{"compound": "AgCuMgSnTe4", "space_group": "I-4", "method": "r2SCAN meta-GGA", "unit-cell volume (Z = 2) [Å³]": 507.9}
{"compound": "SrGe2P2", "space_group": "R-3m", "method": "rVV10", "unit-cell volume (hexagonal axes) [Å³]": 351.2, "number of atoms in the cell": 15}